Calculated properties

Calculations on Ca2SnBr6 [P-31m] with r2SCAN+rVV10 yield a vibrational free energy (50 K) of 19 meV/atom, a vibrational free energy (100 K) of 11 meV/atom, a vibrational free energy (200 K) of -19 meV/atom, a vibrational free energy (298 K) of -60 meV/atom, a vibrational free energy (600 K) of -231 meV/atom and a vibrational free energy (1000 K) of -518 meV/atom.

With r²SCAN, we obtain for dicalcium stannate [Imma, No. 74] a vibrational free energy (50 K) of 61 meV/atom, a vibrational free energy (100 K) of 60 meV/atom, a vibrational free energy (200 K) of 52 meV/atom, a vibrational free energy (298 K) of 36 meV/atom, a vibrational free energy (600 K) of -51 meV/atom and a vibrational free energy (1000 K) of -222 meV/atom.

With r2SCAN+rVV10, we obtain for Tl2HgGeTe4 [I-42m, No. 121] a vibrational free energy (50 K) of 12 meV/atom, a vibrational free energy (200 K) of -38 meV/atom, a vibrational free energy (298 K) of -89 meV/atom, a vibrational free energy (600 K) of -288 meV/atom and a vibrational free energy (1000 K) of -613 meV/atom.

Calculations on BaSrO2 [R-3m, No. 166] with r²SCAN yield a vibrational free energy (50 K) of 35 meV/atom, a vibrational free energy (100 K) of 31 meV/atom, a vibrational free energy (200 K) of 14 meV/atom, a vibrational free energy (298 K) of -14 meV/atom, a vibrational free energy (600 K) of -143 meV/atom and a vibrational free energy (1000 K) of -371 meV/atom.

Calculations on SmRuSi [P4/nmm] with r²SCAN yield a vibrational free energy (50 K) of 35 meV/atom, a vibrational free energy (100 K) of 31 meV/atom, a vibrational free energy (200 K) of 13 meV/atom, a vibrational free energy (298 K) of -15 meV/atom, a vibrational free energy (600 K) of -145 meV/atom and a vibrational free energy (1000 K) of -375 meV/atom.

Calculations on TlMo2O2Cl7 [Pmmn, No. 59] with r2SCAN+U+rVV10 yield a vibrational free energy (50 K) of 39 meV/atom, a vibrational free energy (100 K) of 33 meV/atom, a vibrational free energy (200 K) of 11 meV/atom, a vibrational free energy (298 K) of -21 meV/atom, a vibrational free energy (600 K) of -160 meV/atom and a vibrational free energy (1000 K) of -402 meV/atom.

Calculations on potassium strontium orthovanadate [P2_12_12_1, No. 19] with r²SCAN yield a vibrational free energy (50 K) of 61 meV/atom, a vibrational free energy (100 K) of 59 meV/atom, a vibrational free energy (200 K) of 46 meV/atom, a vibrational free energy (298 K) of 25 meV/atom, a vibrational free energy (600 K) of -78 meV/atom and a vibrational free energy (1000 K) of -268 meV/atom.

Calculations on ErHCl [R-3m, No. 166] with r2SCAN+rVV10 yield a vibrational free energy (50 K) of 89 meV/atom, a vibrational free energy (100 K) of 86 meV/atom, a vibrational free energy (200 K) of 73 meV/atom, a vibrational free energy (298 K) of 52 meV/atom, a vibrational free energy (600 K) of -45 meV/atom and a vibrational free energy (1000 K) of -223 meV/atom.

Calculations on FrCaH3 [Pm-3m, No. 221] with r²SCAN yield a vibrational free energy (50 K) of 87 meV/atom, a vibrational free energy (100 K) of 84 meV/atom, a vibrational free energy (200 K) of 70 meV/atom, a vibrational free energy (298 K) of 51 meV/atom, a vibrational free energy (600 K) of -40 meV/atom and a vibrational free energy (1000 K) of -212 meV/atom.

Calculations on Ca2CuO2F2 [I4/mmm] with r²SCAN yield a vibrational free energy (50 K) of 52 meV/atom, a vibrational free energy (100 K) of 50 meV/atom, a vibrational free energy (200 K) of 41 meV/atom, a vibrational free energy (298 K) of 22 meV/atom, a vibrational free energy (600 K) of -74 meV/atom and a vibrational free energy (1000 K) of -260 meV/atom.

With r2SCAN+rVV10, we obtain for Ga2AlAsTe3 [Cm, No. 8] a vibrational free energy (50 K) of 28 meV/atom, a vibrational free energy (100 K) of 23 meV/atom, a vibrational free energy (298 K) of -35 meV/atom, a vibrational free energy (600 K) of -182 meV/atom and a vibrational free energy (1000 K) of -436 meV/atom.

Calculations on Ba2HfO4 [I4/mmm, No. 139] with r²SCAN yield a vibrational free energy (50 K) of 46 meV/atom, a vibrational free energy (100 K) of 43 meV/atom, a vibrational free energy (200 K) of 28 meV/atom, a vibrational free energy (298 K) of 3 meV/atom, a vibrational free energy (600 K) of -112 meV/atom and a vibrational free energy (1000 K) of -323 meV/atom.

With r²SCAN, we obtain for LuZnPO [R-3m, No. 166] a vibrational free energy (50 K) of 44 meV/atom, a vibrational free energy (100 K) of 41 meV/atom, a vibrational free energy (200 K) of 27 meV/atom, a vibrational free energy (298 K) of 3 meV/atom, a vibrational free energy (600 K) of -111 meV/atom and a vibrational free energy (1000 K) of -321 meV/atom.

Calculations on BaAu2SnS4 [I222, No. 23] with r2SCAN+rVV10 yield a vibrational free energy (50 K) of 29 meV/atom, a vibrational free energy (100 K) of 23 meV/atom, a vibrational free energy (200 K) of -2 meV/atom, a vibrational free energy (298 K) of -38 meV/atom, a vibrational free energy (600 K) of -190 meV/atom and a vibrational free energy (1000 K) of -450 meV/atom.

Calculations on CoMoO3(SeO3)·H2O [P-1] with r2SCAN+U yield a vibrational free energy (50 K) of 111 meV/atom, a vibrational free energy (100 K) of 109 meV/atom, a vibrational free energy (200 K) of 100 meV/atom, a vibrational free energy (298 K) of 85 meV/atom, a vibrational free energy (600 K) of 8 meV/atom and a vibrational free energy (1000 K) of -146 meV/atom.

With r2SCAN+rVV10, we obtain for CeSe2S [P2_1/m, No. 11] a vibrational free energy (50 K) of 27 meV/atom, a vibrational free energy (100 K) of 22 meV/atom, a vibrational free energy (200 K) of -2 meV/atom, a vibrational free energy (298 K) of -36 meV/atom, a vibrational free energy (600 K) of -184 meV/atom and a vibrational free energy (1000 K) of -439 meV/atom.

With r²SCAN, we obtain for ZnBeSi2N4 [I-4, No. 82] a vibrational free energy (50 K) of 104 meV/atom, a vibrational free energy (100 K) of 103 meV/atom, a vibrational free energy (200 K) of 100 meV/atom, a vibrational free energy (298 K) of 92 meV/atom, a vibrational free energy (600 K) of 40 meV/atom and a vibrational free energy (1000 K) of -80 meV/atom.

Calculations on chromium monouranate [Pbcn, No. 60] with r2SCAN+U yield a vibrational free energy (50 K) of 65 meV/atom, a vibrational free energy (100 K) of 64 meV/atom, a vibrational free energy (200 K) of 56 meV/atom, a vibrational free energy (298 K) of 40 meV/atom, a vibrational free energy (600 K) of -45 meV/atom and a vibrational free energy (1000 K) of -212 meV/atom.

With r²SCAN, we obtain for NbFeRuAl [F-43m, No. 216] a vibrational free energy (50 K) of 45 meV/atom, a vibrational free energy (100 K) of 43 meV/atom, a vibrational free energy (200 K) of 33 meV/atom, a vibrational free energy (298 K) of 12 meV/atom, a vibrational free energy (600 K) of -91 meV/atom and a vibrational free energy (1000 K) of -286 meV/atom.

With r²SCAN, we obtain for BaAu2(SO4)4 [C2/m, No. 12] a vibrational free energy (50 K) of 91 meV/atom, a vibrational free energy (100 K) of 89 meV/atom, a vibrational free energy (200 K) of 78 meV/atom, a vibrational free energy (298 K) of 61 meV/atom, a vibrational free energy (600 K) of -23 meV/atom and a vibrational free energy (1000 K) of -185 meV/atom.

With r2SCAN+rVV10, we obtain for IrTe6Cl3 [R-3c, No. 167] a vibrational free energy (50 K) of 22 meV/atom, a vibrational free energy (100 K) of 15 meV/atom, a vibrational free energy (200 K) of -11 meV/atom, a vibrational free energy (298 K) of -49 meV/atom, a vibrational free energy (600 K) of -209 meV/atom and a vibrational free energy (1000 K) of -480 meV/atom.

Calculations on Sr2MgBiSb [Cmc21] with r2SCAN+rVV10 yield a vibrational free energy (50 K) of 20 meV/atom, a vibrational free energy (100 K) of 13 meV/atom, a vibrational free energy (200 K) of -15 meV/atom, a vibrational free energy (298 K) of -54 meV/atom, a vibrational free energy (600 K) of -220 meV/atom and a vibrational free energy (1000 K) of -499 meV/atom.

Calculations on MgGaAlTe4 [I-4, No. 82] with r2SCAN+rVV10 yield a vibrational free energy (50 K) of 27 meV/atom, a vibrational free energy (100 K) of 21 meV/atom, a vibrational free energy (200 K) of -3 meV/atom, a vibrational free energy (298 K) of -38 meV/atom, a vibrational free energy (600 K) of -189 meV/atom and a vibrational free energy (1000 K) of -448 meV/atom.

Calculations on ScCrTeO6 [P-31c, No. 163] with r2SCAN+U yield a vibrational free energy (50 K) of 77 meV/atom, a vibrational free energy (100 K) of 76 meV/atom, a vibrational free energy (200 K) of 70 meV/atom, a vibrational free energy (298 K) of 58 meV/atom, a vibrational free energy (600 K) of -13 meV/atom and a vibrational free energy (1000 K) of -162 meV/atom.